DFT results

DFT (r2SCAN) run on TaTi₂C₃ in P3̄m1, no. 164 finished: cell volume V = 62.91 Å³, number of atoms in the cell = 6, volume per atom = 10.49 Å³
DFT (PBE) run on InAgO in F4̄3m, no. 216 finished: cell volume V = 207.6 Å³, number of atoms in the cell = 12
DFT (r2SCAN) run on FrTl(SO₄)₂ in R3̄, no. 148 finished: cell volume V (hexagonal axes) = 601.9 Å³, number of formula units Z = 3
DFT (r2SCAN) run on shandite (Ni₃Pb₂S₂) finished: cell volume V (hexagonal axes) = 373.3 Å³, number of formula units Z = 3